DFT results

Task: estimate the AM05 result for Zr2CoRh [#123].
Answer: unit cell volume 65.13 Å³ and number of atoms in the cell 4

Q: What does r²SCAN give for CaAl2SiO6 [#9]?
A: The unit cell volume is 421.7 Å³ and the number of atoms in the cell is 40.

Task: estimate the DFT-LDA result for RuPt5 [#65].
Answer: unit cell volume 173.1 Å³ and number of formula units Z 2

Task: estimate the r²SCAN result for CaLaIrZn [#38].
Answer: unit cell volume (Z = 2) 196.6 Å³

Q: What does PET-OMat-S (machine-learned potential) give for ZrN [P63/mmc]?
A: The unit cell volume is 50.56 Å³ and the number of atoms in the cell is 4.

Task: estimate the DFT-LDA result for AgScSe2 [#123].
Answer: unit cell volume (Z = 1) 79.76 Å³

Task: estimate the PET-OMat-S (machine-learned potential) result for VNbSe4 [P21/c].
Answer: unit cell volume (12 atoms) 253.9 Å³ and volume per atom 21.16 Å³

Task: estimate the GGA-PBEsol result for ZrTiZn [#107].
Answer: unit cell volume (6 atoms) 106.2 Å³

Q: What does EAM (force field) give for ZrMo [P4/nmm]?
A: The unit cell volume is 75.28 Å³ and the number of formula units Z is 2.

Q: What does r²SCAN give for RhPt5 [C2/m]?
A: The unit cell volume is 181.4 Å³ and the number of atoms in the cell is 12.

Task: estimate the GGA-PBEsol result for TmCo2Ge2 [#139].
Answer: unit cell volume 149.3 Å³ and number of atoms in the cell 10

Task: estimate the r²SCAN result for RbNa(BH4)2 [#156].
Answer: unit cell volume (12 atoms) 145.0 Å³ and volume per atom 12.08 Å³